Simulation summary

We ran an estimate of Ce³⁺'s light (r2SCAN+U ΔSCF and a learned potential's force constants) on NaLa5Si12O2N20 (#75) and found that its estimated Stokes shift of Ce³⁺ is 0.43 eV and its estimated width of each of Ce³⁺'s two emission bands at 300 K is 279 meV.
When BaAl2S4 (I422) is calculated with BEEF-vdW (remark: doubtful: it includes the strain energy of another functional's geometry), the formation energy is -1.60 eV per atom.
When KFe(NO3)(PO4) (#2) is calculated with HSE06, the sizes of the largest moments within atomic spheres (Fe) is 4.01 μB.
We ran r2SCAN+rVV10 on C18H22N2O4 (#2) and found that its electron mass (along [110]) is 1.8 m_e and its electron mass (at 3° from [1−10]) is 2.7 m_e.
We ran r2SCAN+rVV10 shifted to the HSE06 gap on Cs2GdHoSe4 (#164) (remark: 4f levels left out) and found that its calculated onset above band gap is 0.58 eV, its onset of direct absorption at 10 per μm is 3.41 eV, its direct absorption at 589 nm is 0.00 per μm and its efficiency of an ideal solar cell 0.5 μm thick by direct absorption is 3.7 %.
We ran r2SCAN on NaLi2AcAs2 (P-3m1) and found that its quadrupole coupling size (Li) is 0.028 MHz, its highest NQR line (Li) is 0.014 MHz, its field gradient Vzz (Ac) is -1.28 ×10²¹ V/m², its field gradient's asymmetry (Ac) is 0.00, its field gradient Vzz (As) is 1.01 ×10²¹ V/m² and its field gradient's asymmetry (As) is 0.00.
We ran r2SCAN on K3PuO4(OH)2·2H2O (#14) (at 300 K) and found that its cubic forces at classical thermal displacements percent of harmonic is 19.
When Mn2Pd8Te (#71) is calculated with r2SCAN, the states at the Fermi level per eV per atom of its element (Mn 3d) is 0.13, the states at the Fermi level per eV per atom of its element (Pd 4d) is 0.26, the states at the Fermi level per eV per atom of its element (Te 5s) is 0.042 and the states at the Fermi level per eV per atom of its element (Te 5p) is 0.55.
When ordered RhIn0.2Al0.8 (#123) is calculated with r2SCAN, the density of states within about 0.2 eV of the Fermi level is 0.263 states/eV per atom.
We ran r2SCAN on YCuGa2 (#63) and found that its field gradient Vzz (Ga) is 3.99 ×10²¹ V/m², its field gradient's asymmetry (Ga) is 0.00, its quadrupole coupling size (Ga) is 16.5 MHz and its highest NQR line (Ga) is 8.26 MHz.
We ran r2SCAN on La3AuAl3Sn2 (#189) (remark: metallic, and in good metals electrons carry most of the heat) and found that its bulk over shear modulus is 2.69, its longitudinal sound speed is 3.82 km/s, its transverse sound speed is 1.91 km/s, its mean sound speed is 2.14 km/s, its Debye temperature is 216 K and its minimum lattice thermal conductivity is 0.49 W/(m K).
We ran HSE06 + SOC on conduction electrons in SnNS (#14) and found that its highest power factor over relaxation time (300 K) is 17 ×10¹⁰ W/(m K² s) and its highest power factor over relaxation time (600 K) is 47 ×10¹⁰ W/(m K² s).